Computed values

When Bi1 Sb1 Ti2 (Pbcm) is calculated with r²SCAN, the DOS(E_F) is 0.66 per eV per atom.